We ran r2SCAN+rVV10 with HSE06 band edges on cubic Ta(110) deposited on orthorhombic Cu₂MgSiS₄(110) (remark: this method failed a lab check: a barrier's change between two metals on one substrate) and found that its φ_Bn is 1.37 eV and its φ_Bp is 1.74 eV.